Computed values

Sb₂Ta₆W₅ (space group No. 123) was studied in r2SCAN, where its density equals 15.17 g/cm³, its cohesive energy equals 7.20 eV/atom and its states at Fermi level equals 0.536 per eV per atom.
BeCu₂GeSe₄ (space group No. 121) was studied in r²SCAN+rVV10, where its density equals 5.43 g/cm³, its energy above competing phases equals 35 meV/atom, its cohesive energy equals 3.79 eV/atom and its states at Fermi level equals 0.02 per eV per atom.
Within r²SCAN+rVV10, a-In₀.₅Ga₀.₃₅Zn₀.₀₉Al₀.₀₆O₁.₄₅₅ (remark: a learned potential made the glass) is found to have a density of 5.915 g/cm³, a Young's modulus of 102 GPa, a mean coordination of the cations of 4.91, a mean bond length of 2.027 Å and a formation energy of -1.91 eV/atom.
Within r²SCAN+rVV10, CuPtS₂ (space group No. 131) is found to have a density of 7.52 g/cm³, an energy above competing phases of 24 meV/atom, a cohesive energy of 4.48 eV/atom and a states at Fermi level of 0.42 per eV per atom.
Within r²SCAN+rVV10, GeTe₅Zn₄ (space group No. 156) is found to have a density of 5.75 g/cm³, an energy above competing phases of 28 meV/atom and a cohesive energy of 2.74 eV/atom.
CuO₃Tc (space group No. 9) was studied in r²SCAN+U, where its density equals 6.61 g/cm³ and its energy above competing phases equals 90 meV/atom.
amorphous Al59Sc27Ti9Si5 oxide was studied in a learned potential, where its density equals 3.223 g/cm³, its number density equals 84.704 atoms/nm³ and its mean coordination of the cations equals 4.919.
Ca₂SrZn₄ (space group No. 71) was studied in r2SCAN, where its density equals 3.96 g/cm³, its energy above competing phases equals 28 meV/atom, its cohesive energy equals 1.94 eV/atom and its states at Fermi level equals 0.84 per eV per atom.
Within r2SCAN, MgAl2Se4 (space group Fd-3m) is found to have a density of 4.20 g/cm³, an energy above competing phases of 51 meV/atom and a cohesive energy of 3.83 eV/atom.
Within r²SCAN+rVV10, a-Sb₀.₄₈Se₀.₅₂ (remark: a learned potential made the glass) is found to have a density of 5.35 g/cm³.
As measured, SiS2 (Ibam) has a density of 2020 kg/m³ (298 K) and a cohesive energy of 4.21 eV per atom (heats of formation). Within r²SCAN+rVV10, HP3-silicon disulfide is found to have a density of 2.35 g/cm³ and a cohesive energy of 4.40 eV/atom.
Within r²SCAN+rVV10, CaN₂Sn (space group No. 33) is found to have a density of 4.76 g/cm³, an energy above competing phases of 59 meV/atom and a cohesive energy of 4.46 eV/atom.
AgNa₂P (space group No. 63) was studied in r²SCAN+rVV10, where its density equals 3.64 g/cm³, its energy above competing phases equals -48 meV/atom and its cohesive energy equals 2.66 eV/atom.
Within r2SCAN, GaLuO (space group No. 14) is found to have a density of 9.04 g/cm³, an energy above competing phases of 72 meV/atom and a states at Fermi level of 0.13 per eV per atom.
SeSi₂ (space group No. 63) was studied in r2SCAN, where its density equals 3.17 g/cm³, its energy above competing phases equals 56 meV/atom and its cohesive energy equals 4.16 eV/atom.
Experiment gives SnO2 (cassiterite, P42/mnm) a density of 6.992 g/cm³ (299 K, X-ray diffraction). Experiment gives SnO2 (tetragonal, P42/mnm) a cohesive energy of 4.77 eV per atom (atomization enthalpy at 298 K, thermochemical cycle). tin dioxide (space group No. 60) was studied in r²SCAN+rVV10, where its density equals 7.00 g/cm³, its energy above competing phases equals 10 meV/atom and its cohesive energy equals 5.00 eV/atom.
CSc₂TiZn (space group No. 123) was studied in r2SCAN, where its density equals 4.271 g/cm³, its mean distance to the nearest neighbour equals 2.344 Å, its lattice constant a equals 4.470 Å, its lattice constant c equals 4.187 Å and its mean distance from the Zn site to its 12 nearest neighbours equals 3.095 Å.
Within r²SCAN+rVV10, a-In₀.₇₈Zn₀.₁₃Sn₀.₀₉O₁.₄₈ (remark: a learned potential made the glass) is found to have a density of 6.78 g/cm³.
Al₁₆Ir₇Sc₆ (space group No. 225) was studied in r2SCAN, where its density equals 7.29 g/cm³.
BiTa₂V (space group No. 11) was studied in r²SCAN+rVV10, where its density equals 12.10 g/cm³, its energy above competing phases equals 90 meV/atom, its cohesive energy equals 6.00 eV/atom and its states at Fermi level equals 0.84 per eV per atom.
Within r²SCANh, Ca₇F₄₈Nb₈Sn (space group No. 8) is found to have a density of 2.87 g/cm³ and an energy above competing phases of 28 meV/atom.
Au₂ScSn (space group No. 225) was studied in r2SCAN, where its density equals 11.8 g/cm³.
Within r²SCAN+rVV10, amorphous Nb11Te89 oxide (remark: a learned potential made the glass) is found to have a density of 5.436 g/cm³, a Young's modulus of 43.889 GPa, a mean coordination of the cations of 4.228, a mean bond length of 1.959 Å and a formation energy of -1.317 eV/atom.
K₅NbO₅ (space group No. 15) was studied in r2SCAN, where its density equals 3.01 g/cm³, its energy above competing phases equals -19 meV/atom and its cohesive energy equals 4.33 eV/atom.
Within r2SCAN, Ba₂O₁₆Zr₇ (space group No. 148) is found to have a density of 5.89 g/cm³, an energy above competing phases of 34 meV/atom and a cohesive energy of 7.22 eV/atom.
S₂SeSn₃ (space group No. 62) was studied in r²SCAN+rVV10, where its density equals 5.42 g/cm³, its energy above competing phases equals 3 meV/atom and its cohesive energy equals 3.71 eV/atom.
Within r²SCAN+rVV10, CsBiO2 (space group C2/c) is found to have a density of 6.63 g/cm³ and a cohesive energy of 3.76 eV/atom.
Within r²SCAN+rVV10, rocksalt terbium monoselenide is found to have a density of 8.32 g/cm³, an energy above competing phases of -38 meV/atom and a states at Fermi level of 0.47 per eV per atom.
As measured, MnO2 (P42/mnm) has a density of 5 g/cm³ (pyrolusite (beta, rutile type), approximate value) and a cohesive energy of 4.4716 eV per atom (tetragonal, 0 K). beta-MnO2 (space group P42/mnm) was studied in r2SCAN, where its density equals 5.25 g/cm³, its energy above competing phases equals -98 meV/atom and its cohesive energy equals 4.98 eV/atom.
Within r²SCAN+rVV10, ordered CoSeI₀.₅Cl₀.₅ (space group No. 25) is found to have a density of 5.66 g/cm³, an energy above competing phases of 107 meV/atom, a cohesive energy of 3.43 eV/atom and a states at Fermi level of 0.12 per eV per atom.
Within r2SCAN, L12 NiAu3 (space group Pm-3m) is found to have a density of 17.06 g/cm³, a mean distance to the nearest neighbour of 2.817 Å, a lattice constant a of 3.984 Å and a mean distance from the Au site to its 12 nearest neighbours of 2.817 Å.
Ba2Au3In4Ge (space group P-4m2) was studied in r2SCAN, where its density equals 8.79 g/cm³.